First-principles data

With DFT (PBE), we obtain for LaPt<sub>5</sub>As in No. 123 a formation energy per atom of -0.58 eV/atom.

Calculations on LaAgO2 in Pnnm with r²SCANh yield a formation energy per atom of -2.26 eV/atom.